First-principles data

## KCu3S2 in Fd-3m, No. 227
r2SCAN+rVV10 results
volume of the unit cell (Z = 16): 1960 Å³
volume per atom: 20.42 Å³

## Ca2LaInCu2Se6 in Pm
SevenNet-l3i5 (machine-learned potential) results
unit cell volume (12 atoms): 300.7 Å³

## FePtNi2 in F222, No. 22
r2SCAN results
unit cell volume: 195.9 Å³
number of formula units Z: 4

## Ba2Zn3Se5 in Pca2_1, No. 29
r2SCAN results
volume of the unit cell: 2287 Å³
number of atoms in the cell: 80

## SiO2 in Pna21
PET-MAD-S 1.6 (machine-learned potential) results
conventional cell volume (12 atoms): 176.1 Å³
volume per atom: 14.67 Å³

## GaAlS3 in Cm
PBEsol results
unit cell volume (Z = 4): 375.4 Å³

## KMo3Te3 in P6_3/m, No. 176
r2SCAN+rVV10 results
volume of the unit cell: 369.0 Å³
number of atoms in the cell: 14

## CsRb3KNaAs2 in P3m1, No. 156
r2SCAN results
volume of the conventional unit cell: 315.8 Å³
number of formula units Z: 1

## Rh5SnAs in P4/mmm, No. 123
r2SCAN results
volume of the unit cell (Z = 1): 107.0 Å³

## Ir2CoAl in P3m1, No. 156
MACE-MPA-0 (machine-learned potential) results
unit cell volume: 54.18 Å³
number of atoms in the cell: 4

## Cu2NiSe4 in P-1, No. 2
r2SCAN results
unit cell volume: 125.6 Å³
number of atoms in the cell: 7

## Be2(BO3)Br in C2, No. 5
r2SCAN results
unit cell volume: 187.3 Å³
number of atoms in the cell: 14
volume per atom: 13.38 Å³

## CaAgTeCl in R-3m, No. 166
r2SCAN+D3(BJ) results
cell volume (hexagonal axes, 24 atoms): 627.4 Å³

## Hg2CdZnS4 in P-4m2, No. 115
r2SCAN+rVV10 results
unit cell volume: 380.3 Å³
number of formula units Z: 2
volume per atom: 23.77 Å³

## K3AuGe4 in Pmmn, No. 59
r2SCAN results
volume of the conventional unit cell (16 atoms): 486.6 Å³

## B7N3P3As in Imm2, No. 44
GFN1-xTB (tight binding) results
volume of the conventional unit cell: 263.2 Å³
number of formula units Z: 2
volume per atom: 9.401 Å³